DFT results

MnGa2Sn6 (space group P-62m) | PBEsol (remark: not the ground state; without LO-TO splitting) | highest optical phonon frequency at Γ 198 cm⁻¹
BiF5 (space group Pnma) | HSE06 | theoretical E_g^dir 4.16 eV | theoretical E_g^SOC 4.21 eV